Calculated properties

Task: estimate the r2SCAN with HSE06 band edges result for an oxygen vacancy (VO) in titanium tin oxide (Ti₃SnO₈) (Immm) (4i Wyckoff site with reduced coordinates (0, 0, 0.31)) (remark: further charges may be stable; By its imaginary polar vibration the perfect crystal would distort at 0 K, and these numbers are for the undistorted form).
Answer: N_unpaired (q = +2) 0.00 and N_unpaired (q = +1) 1

Q: What does r2SCAN with HSE06 band edges give for a boron vacancy (VB) in α-lithium orthoborate?
A: The N_unpaired (q = +2) is 1, the N_unpaired (q = +1) is 0.00, the N_unpaired (q = 0) is 1, the N_unpaired (q = -1) is 0.00, the N_unpaired (q = -2) is 1 and the N_unpaired (q = -3) is 0.00.